orthorhombic Mn₂IrPtAl [Cmmm] | DFT (r2SCAN) | density: 12.01 g/cm³ | energy above competing phases: 82 meV/atom | cohesive energy: 5.24 eV/atom | states at Fermi level: 0.24 per eV per atom
NaSbS2 [Pm] | DFT (r2SCAN) | density: 3.57 g/cm³ | energy above competing phases: 31 meV/atom | cohesive energy: 3.16 eV/atom [expt.: NaSbS2 (β, NaCl type, high-temperature modification, Fm-3m): density = 3.6 g/cm³ (X-ray density)]
orthorhombic NaNbN₂ [Pna2₁] | r²SCAN+rVV10 | density: 3.91 g/cm³ | energy above competing phases: 21 meV/atom | cohesive energy: 5.39 eV/atom
rhombohedral BiCmBr₆ [R-3] | r²SCAN+rVV10 | density: 5.28 g/cm³ | energy above competing phases: 93 meV/atom | cohesive energy: 3.29 eV/atom
triclinic Li₂Fe₂MoO₅ [P-1] | r²SCAN+U | density: 5.18 g/cm³
tetragonal KPd₂As₂ [I4/mmm] | DFT (r2SCAN) | density: 5.94 g/cm³ | cohesive energy: 3.44 eV/atom | states at Fermi level: 0.49 per eV per atom
tetragonal NaInF₄ [I4₁/amd] | DFT (r2SCAN) | density: 4.95 g/cm³ | energy above competing phases: 6 meV/atom | cohesive energy: 4.05 eV/atom
monoclinic Tl₂SeO₃ [C2/m] | r²SCAN+rVV10 | density: 7.58 g/cm³ | cohesive energy: 3.57 eV/atom